Simulation summary

## V2WCr6 (R-3)
r²SCAN results
E_above_hull: 100 meV atom⁻¹
cohesive energy per atom: 4.17 eV per atom
D(E_F): 0.75 per eV per atom
band-structure Sommerfeld coefficient γ_band: 15.84 mJ/(mol K²)
density: 8.37 g/cm³
formation energy with SOC: 0.084 eV per atom

## Ag1 La2 Zn1 (#225)
r²SCAN results
E_above_hull: 19 meV atom⁻¹
cohesive energy per atom: 3.33 eV per atom
D(E_F): 1.06 per eV per atom
band-structure Sommerfeld coefficient γ_band: 9.96 mJ/(mol K²)
density: 6.86 g/cm³

## Sc3As2Te (I4/mmm)
r²SCAN results
E_above_hull: 89 meV atom⁻¹
cohesive energy per atom: 4.84 eV per atom
D(E_F): 0.32 per eV per atom
band-structure Sommerfeld coefficient γ_band: 4.50 mJ/(mol K²)
density: 5.15 g/cm³
formation energy with SOC: -1.484 eV per atom

## Sc6WBi2 (P-62m)
r²SCAN results
E_above_hull: 16 meV atom⁻¹
cohesive energy per atom: 4.50 eV per atom
D(E_F): 0.34 per eV per atom
band-structure Sommerfeld coefficient γ_band: 7.20 mJ/(mol K²)
density: 6.75 g/cm³
formation energy with SOC: -0.400 eV per atom

## Mg4 Pt1 Zn2 (#166)
r²SCAN results
E_above_hull: 109 meV atom⁻¹
cohesive energy per atom: 2.53 eV per atom
D(E_F): 0.27 per eV per atom
band-structure Sommerfeld coefficient γ_band: 4.48 mJ/(mol K²)
density: 5.50 g/cm³
formation energy with SOC: -0.307 eV per atom

## Sc2Rh5InB2 (P4/mbm)
r²SCAN results
E_above_hull: 0.0 meV atom⁻¹
cohesive energy per atom: 5.89 eV per atom
D(E_F): 0.25 per eV per atom
band-structure Sommerfeld coefficient γ_band: 5.8 mJ/(mol K²)
density: 8.91 g/cm³

## Cr1 Ge1 (#198)
r²SCAN results
E_above_hull: 69 meV atom⁻¹
cohesive energy per atom: 3.62 eV per atom
D(E_F): 0.36 per eV per atom
band-structure Sommerfeld coefficient γ_band: 1.70 mJ/(mol K²)
density: 7.06 g/cm³

## Ag4 Au1 Sn1 (#38)
r²SCAN results
E_above_hull: 66 meV atom⁻¹
cohesive energy per atom: 3.01 eV per atom
D(E_F): 0.25 per eV per atom
band-structure Sommerfeld coefficient γ_band: 3.54 mJ/(mol K²)
density: 11.19 g/cm³
formation energy with SOC: 0.022 eV per atom

## La3CoSn2 (Pnma)
r²SCAN results
E_above_hull: 81 meV atom⁻¹
cohesive energy per atom: 4.49 eV per atom
D(E_F): 0.51 per eV per atom
band-structure Sommerfeld coefficient γ_band: 7.26 mJ/(mol K²)
density: 6.56 g/cm³
formation energy with SOC: -0.656 eV per atom

## Ba2 Sn4 Sr3 (#14)
r²SCAN results
E_above_hull: 24 meV atom⁻¹
cohesive energy per atom: 3.28 eV per atom
D(E_F): 0.89 per eV per atom
band-structure Sommerfeld coefficient γ_band: 18.90 mJ/(mol K²)
density: 4.84 g/cm³
formation energy with SOC: -0.786 eV per atom

## Y3FeTe (P21/m)
r²SCAN+rVV10 results
E_above_hull: 48 meV atom⁻¹
cohesive energy per atom: 4.70 eV per atom
D(E_F): 0.72 per eV per atom
band-structure Sommerfeld coefficient γ_band: 8.45 mJ/(mol K²)
density: 5.69 g/cm³
formation energy with SOC: -0.604 eV per atom

## La5 Mg1 Sc2 (#107)
r²SCAN results
E_above_hull: 89 meV atom⁻¹
cohesive energy per atom: 3.63 eV per atom
D(E_F): 0.93 per eV per atom
band-structure Sommerfeld coefficient γ_band: 17.52 mJ/(mol K²)
density: 5.26 g/cm³

## Ni1 Pt3 (#194)
r²SCAN results
E_above_hull: 81 meV atom⁻¹
cohesive energy per atom: 5.44 eV per atom
D(E_F): 1.08 per eV per atom
band-structure Sommerfeld coefficient γ_band: 10.12 mJ/(mol K²)
density: 18.5 g/cm³
formation energy with SOC: -0.012 eV per atom

## C3 Zr4 (#12)
r²SCAN results
E_above_hull: 0.0 meV atom⁻¹
cohesive energy per atom: 7.45 eV per atom
D(E_F): 0.26 per eV per atom
band-structure Sommerfeld coefficient γ_band: 4.20 mJ/(mol K²)
density: 6.33 g/cm³

## Ag1 Au1 Se4 Sn1 (#74)
r²SCAN+rVV10 results
E_above_hull: 88 meV atom⁻¹
cohesive energy per atom: 3.20 eV per atom
D(E_F): 0.28 per eV per atom
band-structure Sommerfeld coefficient γ_band: 4.62 mJ/(mol K²)
density: 7.14 g/cm³
formation energy with SOC: -0.166 eV per atom

## Y2Pd3Cu2 (C2/m)
r²SCAN results
E_above_hull: 63 meV atom⁻¹
cohesive energy per atom: 4.67 eV per atom
D(E_F): 0.41 per eV per atom
band-structure Sommerfeld coefficient γ_band: 6.79 mJ/(mol K²)
density: 8.27 g/cm³

## Co2 Si2 Zr1 (#139)
r²SCAN results
E_above_hull: 0.0 meV atom⁻¹
cohesive energy per atom: 5.64 eV per atom
D(E_F): 0.41 per eV per atom
band-structure Sommerfeld coefficient γ_band: 4.90 mJ/(mol K²)
density: 6.63 g/cm³

## Hf1 Ru2 V1 (#225)
r²SCAN results
E_above_hull: 98 meV atom⁻¹
cohesive energy per atom: 6.40 eV per atom
D(E_F): 0.45 per eV per atom
band-structure Sommerfeld coefficient γ_band: 4.28 mJ/(mol K²)
density: 11.77 g/cm³
formation energy with SOC: -0.502 eV per atom

## Ag1 Ca4 Rh2 (#139)
r²SCAN results
E_above_hull: 102 meV atom⁻¹
cohesive energy per atom: 3.41 eV per atom
D(E_F): 0.47 per eV per atom
band-structure Sommerfeld coefficient γ_band: 7.70 mJ/(mol K²)
density: 4.63 g/cm³

## Ga2 Ge1 Si1 Sr3 (#44)
r²SCAN results
E_above_hull: 0.0 meV atom⁻¹
cohesive energy per atom: 3.44 eV per atom
D(E_F): 0.27 per eV per atom
band-structure Sommerfeld coefficient γ_band: 4.41 mJ/(mol K²)
density: 4.39 g/cm³

## Ba4GaBi8 (Pmm2)
r²SCAN+rVV10 results
E_above_hull: 57 meV atom⁻¹
cohesive energy per atom: 3.19 eV per atom
D(E_F): 0.38 per eV per atom
band-structure Sommerfeld coefficient γ_band: 11.7 mJ/(mol K²)
density: 8.22 g/cm³
formation energy with SOC: -0.722 eV per atom

## Au1 Cu2 Ni2 Zn2 (#12)
r²SCAN results
E_above_hull: 88 meV atom⁻¹
cohesive energy per atom: 3.43 eV per atom
D(E_F): 0.46 per eV per atom
band-structure Sommerfeld coefficient γ_band: 7.70 mJ/(mol K²)
density: 10.84 g/cm³
formation energy with SOC: -0.086 eV per atom

## Al3 Au1 Ga4 La2 (#115)
r²SCAN results
E_above_hull: 73 meV atom⁻¹
cohesive energy per atom: 3.94 eV per atom
D(E_F): 0.23 per eV per atom
band-structure Sommerfeld coefficient γ_band: 5.3 mJ/(mol K²)
density: 6.77 g/cm³
formation energy with SOC: -0.604 eV per atom

## La2Ag2Zn (C2/m)
r²SCAN results
E_above_hull: 25 meV atom⁻¹
cohesive energy per atom: 3.31 eV per atom
D(E_F): 0.92 per eV per atom
band-structure Sommerfeld coefficient γ_band: 10.90 mJ/(mol K²)
density: 7.24 g/cm³

## Nb1 Zn2 (#227)
r²SCAN results
E_above_hull: 0.0 meV atom⁻¹
cohesive energy per atom: 3.36 eV per atom
D(E_F): 0.38 per eV per atom
band-structure Sommerfeld coefficient γ_band: 2.67 mJ/(mol K²)
density: 8.41 g/cm³

## Ni7 Ti6 (#166)
r²SCAN results
E_above_hull: 50 meV atom⁻¹
cohesive energy per atom: 5.03 eV per atom
D(E_F): 0.88 per eV per atom
band-structure Sommerfeld coefficient γ_band: 26.9 mJ/(mol K²)
density: 6.87 g/cm³

## O6 Sb1 Sr2 Zn1 (#87)
r²SCAN results
E_above_hull: 67 meV atom⁻¹
cohesive energy per atom: 4.63 eV per atom
D(E_F): 0.54 per eV per atom
band-structure Sommerfeld coefficient γ_band: 12.8 mJ/(mol K²)
density: 6.00 g/cm³
formation energy with SOC: -2.164 eV per atom

## Mg2ZnAl (Amm2)
r²SCAN results
E_above_hull: 43 meV atom⁻¹
cohesive energy per atom: 2.15 eV per atom
D(E_F): 0.33 per eV per atom
band-structure Sommerfeld coefficient γ_band: 3.16 mJ/(mol K²)
density: 3.14 g/cm³

## Ag5 Mn1 Se5 (#12)
r²SCAN results
E_above_hull: 59 meV atom⁻¹
cohesive energy per atom: 2.96 eV per atom
D(E_F): 0.37 per eV per atom
band-structure Sommerfeld coefficient γ_band: 9.6 mJ/(mol K²)
density: 6.92 g/cm³

## O8 Rb1 V2 W1 (#12)
r²SCAN+U results
E_above_hull: 46 meV atom⁻¹
D(E_F): 0.08 per eV per atom
band-structure Sommerfeld coefficient γ_band: 2.2 mJ/(mol K²)
density: 4.00 g/cm³
density of states at the Fermi level with spin-orbit coupling: 0.08 per eV per atom

## ordered TiTa0.8Nb0.2 (#12)
r²SCAN results
E_above_hull: 74 meV atom⁻¹
cohesive energy per atom: 6.10 eV per atom
D(E_F): 1.42 per eV per atom
band-structure Sommerfeld coefficient γ_band: 6.68 mJ/(mol K²)
density: 9.91 g/cm³
formation energy with SOC: 0.066 eV per atom

## AuInTe4 (C2/m)
r²SCAN+rVV10 results
E_above_hull: 58 meV atom⁻¹
cohesive energy per atom: 2.90 eV per atom
D(E_F): 0.38 per eV per atom
band-structure Sommerfeld coefficient γ_band: 5.40 mJ/(mol K²)
density: 7.89 g/cm³
formation energy with SOC: -0.156 eV per atom